Calculated properties

compound	symmetry	theory	energy of formation [eV/atom]
AgF6Tl	P42/m	r2SCAN	-1.54
Al2N4Sr3	Pnna	r2SCAN	-1.21
Cd2HgLa3	P-3m1	PBEsol	-0.39
InNiSn2	P4/nmm	r2SCAN	-0.11